Calculated properties

Within r²SCAN+rVV10, K₃Hg₄F₁₂ (space group Im3̄) is found to have a plasma frequency along the a axis of 1.89 eV, an ω_p,b of 1.89 eV, a c-axis plasma energy ħω_p of 1.89 eV and a maximum plasma frequency over all directions of 1.89 eV.